According to r²SCAN+rVV10, tetragonal U2BaCs2Se7 (I4/mmm, no. 139) has a Cs 5p orbital occupancy per atom of 6.0, a centre of gravity of the occupied Cs 5p states with respect to the top of the valence band of -7.85 eV, a Ba 5p orbital occupancy per atom of 6.0, a centre of gravity of the occupied Ba 5p states with respect to the top of the valence band of -13.46 eV, a U 6d orbital occupancy per atom of 2.8 and a U 5f orbital occupancy per atom of 2.9.